PtCaO3 (Cmcm, #63) by optB86b-vdW -> cell volume V 229.6 Å³, number of atoms in the cell 20
InIrZrMg (F-43m, #216) by DFT-LDA -> cell volume V (Z = 4) 275.4 Å³